Simulation summary

crystal & symmetry & functional & result \\
\hline
wurtzite CdO & P6$_3$mc, no. 186 & HISS & unit-cell volume 63.99 Å³; number of formula units Z 2; volume per atom 16.00 Å³ \\
KBr$_3$ & R-3m, no. 166 & HSE06+D3 & unit-cell volume (hexagonal axes) 375.8 Å³; number of formula units Z 3 \\
GdLiCl$_4$ & I4$_1$/a, no. 88 & DFT-r2SCAN & unit-cell volume (Z = 4) 552.2 Å³ \\
Sm$_2$C$_3$N$_6$ & R-3c, no. 167 & DFT-r2SCAN & unit-cell volume (hexagonal axes, Z = 6) 1155 Å³ \\
RhRuNbMg & F-43m, no. 216 & DFT-r2SCAN & unit-cell volume 242.2 Å³; number of atoms in the cell 16 \\
Pt$_3$Ti$_2$ & Cmcm, no. 63 & MACE-MPA-0 (machine-learned potential) & unit-cell volume (Z = 4) 316.6 Å³ \\
Zr14O3N13 & Pm & DFT-PBEsol & unit-cell volume (Z = 1) 354.6 Å³; volume per atom 11.82 Å³ \\
AlNi$_4$La$_2$Si & P-3m1, no. 164 & DFT-r2SCAN & unit-cell volume (8 atoms) 143.8 Å³; volume per atom 17.97 Å³ \\
ScRuLa$_2$O$_6$ & Fm-3m, no. 225 & DFT (LDA) & unit-cell volume 486.9 Å³; number of formula units Z 4 \\
Sc$_7$HfV$_7$O$_{32}$C & Fmm2, no. 42 & DFT-r2SCAN & unit-cell volume (192 atoms) 2191 Å³ \\
RhTi$_3$ & Cmcm, no. 63 & DFT-HSE06 & unit-cell volume (16 atoms) 249.1 Å³ \\
TaTiSiGe & Pmn2$_1$, no. 31 & DFT-PBE & unit-cell volume 129.4 Å³; number of atoms in the cell 8; volume per atom 16.18 Å³ \\
AuZr$_2$C & Cmcm, no. 63 & DFT-r2SCAN & unit-cell volume (Z = 4) 266.4 Å³ \\
Mo$_2$TiB$_6$ & R-3m, no. 166 & PET-OMAD-S (machine-learned potential) & unit-cell volume (hexagonal axes, 27 atoms) 230.6 Å³ \\
MgCd$_3$ & R-3m, no. 166 & LAK & unit-cell volume (hexagonal axes, 12 atoms) 282.9 Å³ \\
Si5Ge3 & P-43m & PET-OMat-S (machine-learned potential) & unit-cell volume 172.2 Å³; number of formula units Z 1; volume per atom 21.53 Å³ \\
6R-TaSe$_2$ & - & HSE06+D3(BJ) & unit-cell volume (hexagonal axes) 363.0 Å³; number of formula units Z 6; volume per atom 20.17 Å³ \\
SnSi$_4$Ge$_2$C & Pm, no. 6 & PET-MAD-S 1.6 (machine-learned potential) & unit-cell volume (8 atoms) 156.2 Å³ \\
Ti$_3$NbSi$_2$Ge$_2$ & Pm, no. 6 & SevenNet-0 (machine-learned potential) & unit-cell volume 125.0 Å³; number of atoms in the cell 8; volume per atom 15.63 Å³ \\
ZrHfBiLiO$_6$ & I-4, no. 82 & RPBE & unit-cell volume 274.3 Å³; number of atoms in the cell 20 \\
SrAs3 & C2/m & DFT-r2SCAN & unit-cell volume (Z = 4) 408.3 Å³ \\
AgAsSe$_2$ & R3m, no. 160 & DFT (LDA) & unit-cell volume (hexagonal axes, Z = 3) 243.7 Å³; volume per atom 20.31 Å³ \\
ZnFeC$_2$O$_6$ & P-1, no. 2 & r²SCAN+U & unit-cell volume (Z = 1) 95.70 Å³ \\
InN & - & PBE+D3 & unit-cell volume 64.70 Å³; number of atoms in the cell 4 \\